Calculations on tetragonal YRh2Ga intermetallic in P4/mmm, tetragonal with r²SCAN yield an Y 4d projected DOS at the Fermi level (states/eV per Y atom) of 0.070, a Rh 4d projected DOS at the Fermi level (states/eV per Rh atom) of 0.15, a Ga 4s projected DOS at the Fermi level (states/eV per Ga atom) of 0.067 and a Ga 4p projected DOS at the Fermi level (states/eV per Ga atom) of 0.19. Calculations on tetragonal Ca2LaMg5 intermetallic in I4/mmm, tetragonal with r²SCAN yield a Ca 3d projected DOS at the Fermi level (states/eV per Ca atom) of 0.73, a La 5d projected DOS at the Fermi level (states/eV per La atom) of 1.07 and a La 4f projected DOS at the Fermi level (states/eV per La atom) of 0.097. With r²SCAN, we obtain for monoclinic yttrium silver germanide (Y2AgGe) in P21/m, monoclinic an Y 4d projected DOS at the Fermi level (states/eV per Y atom) of 0.85, an Ag 4d projected DOS at the Fermi level (states/eV per Ag atom) of 0.056, a Ge 4s projected DOS at the Fermi level (states/eV per Ge atom) of 0.013 and a Ge 4p projected DOS at the Fermi level (states/eV per Ge atom) of 0.12. With r²SCAN, we obtain for orthorhombic ordered SrIn0.75Ga0.25 in Pmm2, orthorhombic a Sr 4d projected DOS at the Fermi level (states/eV per Sr atom) of 0.38, an In 5s projected DOS at the Fermi level (states/eV per In atom) of 0.020, an In 5p projected DOS at the Fermi level (states/eV per In atom) of 0.55, a Ga 4s projected DOS at the Fermi level (states/eV per Ga atom) of 0.022 and a Ga 4p projected DOS at the Fermi level (states/eV per Ga atom) of 0.65. With r2SCAN+rVV10, we obtain for orthorhombic La4P3S in Cmmm, orthorhombic a La 5d projected DOS at the Fermi level (states/eV per La atom) of 0.36, a La 4f projected DOS at the Fermi level (states/eV per La atom) of 0.050, a P 3p projected DOS at the Fermi level (states/eV per P atom) of 0.063 and a S 3p projected DOS at the Fermi level (states/eV per S atom) of 0.036. Calculations on tetragonal Ni5Zn4Al intermetallic in P4/mmm, tetragonal with r²SCAN yield a Ni 3d projected DOS at the Fermi level (states/eV per Ni atom) of 0.44, a Zn 3d projected DOS at the Fermi level (states/eV per Zn atom) of 0.010 and an Al 3p projected DOS at the Fermi level (states/eV per Al atom) of 0.31. With r²SCAN, we obtain for tetragonal LaMg2AuSn intermetallic in I4mm, tetragonal a La 5d projected DOS at the Fermi level (states/eV per La atom) of 0.77, a La 4f projected DOS at the Fermi level (states/eV per La atom) of 0.077, an Au 5d projected DOS at the Fermi level (states/eV per Au atom) of 0.049, a Sn 5s projected DOS at the Fermi level (states/eV per Sn atom) of 0.023 and a Sn 5p projected DOS at the Fermi level (states/eV per Sn atom) of 0.29. Calculations on TaNi2Te2Se in P21/m with r2SCAN+rVV10 yield a Ni 3d projected DOS at the Fermi level (states/eV per Ni atom) of 0.46, a Ta 5d projected DOS at the Fermi level (states/eV per Ta atom) of 0.41, a Te 5s projected DOS at the Fermi level (states/eV per Te atom) of 0.007, a Te 5p projected DOS at the Fermi level (states/eV per Te atom) of 0.29 and a Se 4p projected DOS at the Fermi level (states/eV per Se atom) of 0.10. With r²SCAN, we obtain for orthorhombic Cr3Co5 intermetallic in Cmmm, orthorhombic a Cr 3d projected DOS at the Fermi level (states/eV per Cr atom) of 0.44 and a Co 3d projected DOS at the Fermi level (states/eV per Co atom) of 0.60. Calculations on orthorhombic La2PtAuZn4 intermetallic in Amm2, orthorhombic with r²SCAN yield a La 5d projected DOS at the Fermi level (states/eV per La atom) of 0.89, a La 4f projected DOS at the Fermi level (states/eV per La atom) of 0.12, a Pt 5d projected DOS at the Fermi level (states/eV per Pt atom) of 0.16, an Au 5d projected DOS at the Fermi level (states/eV per Au atom) of 0.051 and a Zn 3d projected DOS at the Fermi level (states/eV per Zn atom) of 0.008. With r2SCAN+rVV10, we obtain for hexagonal bismuth rhodium telluride (BiRh2Te2) in P63/mmc, hexagonal a Bi 6s projected DOS at the Fermi level (states/eV per Bi atom) of 0.013, a Bi 6p projected DOS at the Fermi level (states/eV per Bi atom) of 0.28, a Rh 4d projected DOS at the Fermi level (states/eV per Rh atom) of 0.40, a Te 5s projected DOS at the Fermi level (states/eV per Te atom) of 0.022 and a Te 5p projected DOS at the Fermi level (states/eV per Te atom) of 0.39. Calculations on rhombohedral bismuth aluminum selenide (BiAlSe2) in R-3m, rhombohedral with r2SCAN+rVV10 yield a Bi 6s projected DOS at the Fermi level (states/eV per Bi atom) of 0.017, a Bi 6p projected DOS at the Fermi level (states/eV per Bi atom) of 0.43, an Al 3p projected DOS at the Fermi level (states/eV per Al atom) of 0.007 and a Se 4p projected DOS at the Fermi level (states/eV per Se atom) of 0.015.